Computed values

Calculations on perovskite sodium trifluoromanganate with HSE06+D3 yield a conventional cell volume (Z = 4) of 249.4 Å³.
With rVV10, we obtain for monoclinic Hf₃TaS₂TeSe₅ (Pm) a conventional cell volume (12 atoms) of 301.1 Å³.
Calculations on tetragonal La₃YSc₄Sb₄ (I4mm) with DFT-HSE06 yield a conventional cell volume of 666.1 Å³, a number of atoms in the cell of 24 and a volume per atom of 27.75 Å³.
With Stillinger-Weber (force field), we obtain for trigonal Cd₂HgS₂Se (P3m1) a conventional cell volume of 155.1 Å³ and a number of atoms in the cell of 6.
With SevenNet-0+D3(BJ) (machine-learned potential), we obtain for orthorhombic CsAg₂F₃ (Immm) a conventional cell volume (12 atoms) of 232.9 Å³ and a volume per atom of 19.41 Å³.
With SevenNet-0+D3(BJ) (machine-learned potential), we obtain for ilmenite-type NaNbO3 (R-3) a conventional cell volume (hexagonal axes, Z = 6) of 389.7 Å³.
With DFT (LDA), we obtain for cubic MnGa₄ (Im3̄m) a conventional cell volume (10 atoms) of 163.2 Å³ and a volume per atom of 16.32 Å³.
Calculations on PtRh2 (Cmcm) with DFT-r2SCAN yield a conventional cell volume (12 atoms) of 171.7 Å³.
With DFT-HSE06, we obtain for monoclinic Ba₂Y₂S₅ (P2₁/m) a conventional cell volume of 1959 Å³ and a number of atoms in the cell of 72.
With DFT-r2SCAN, we obtain for monoclinic Ca₃SeO₆ (P2₁/c) a conventional cell volume (Z = 2) of 241.2 Å³.
Calculations on tetragonal TiWO₅ (I4mm) with PET-MAD-S 1.6+D3(BJ) (machine-learned potential) yield a conventional cell volume of 239.7 Å³ and a number of formula units Z of 2.
Calculations on hexagonal Ba₃Nb₂VO₉ (P6₃mc) with DFT-r2SCAN yield a conventional cell volume of 419.1 Å³, a number of atoms in the cell of 30 and a volume per atom of 13.97 Å³.
Calculations on tetragonal YScZn₂ (P4/mmm) with DFT-r2SCAN yield a conventional cell volume (Z = 1) of 81.94 Å³ and a volume per atom of 20.48 Å³.
With DFT-r2SCAN, we obtain for hexagonal Ti₂V₄Mo₃C₉ (P6̄m2) a conventional cell volume of 175.3 Å³, a number of formula units Z of 1 and a volume per atom of 9.740 Å³.
Calculations on tetragonal Ag₂ZnSiO₄ (I4̄2m) with DFT-r2SCAN yield a conventional cell volume of 204.7 Å³ and a number of formula units Z of 2.
Calculations on rhombohedral VTiCN (R3m) with DFT-HSE06 yield a conventional cell volume (hexagonal axes, Z = 3) of 108.6 Å³.